K2Sb4S7 in C2/c, monoclinic / r2SCAN meta-GGA / optical permittivity ε_opt: 6.58
ScBiO4 in Cmmm, orthorhombic, Sc-site vacancy (V_Sc), reservoirs: phases into which the host would decompose / r2SCAN with HSE06 band edges / defect formation energy of the +3 charge state for E_F at the valence band edge: 2.26 eV / defect formation energy of the +2 charge state for E_F at the valence band edge: 3.05 eV / defect formation energy of the +1 charge state for E_F at the valence band edge: 3.95 eV / defect formation energy of the -1 charge state for E_F at the valence band edge: 6.91 eV / defect formation energy of the -2 charge state for E_F at the valence band edge: 8.98 eV / defect formation energy of the -3 charge state for E_F at the valence band edge: 9.71 eV
AlGaBaTe4 in P4/nbm, tetragonal, Mg substitutional on Al (Mg_Al) / r2SCAN+rVV10 with HSE06 band edges / unpaired electron count at charge 0: 1 / unpaired electron count at charge -1: 0.00
Mo3Er2Si4 in P21/c, monoclinic / r2SCAN meta-GGA / elastic shear modulus: 108 GPa / Young modulus: 267 GPa / Poisson ratio: 0.24 / theoretical density: 8.23 g cm⁻³ / modulus of hydrostatic compression: 170 GPa / universal anisotropy index A^U: 0.08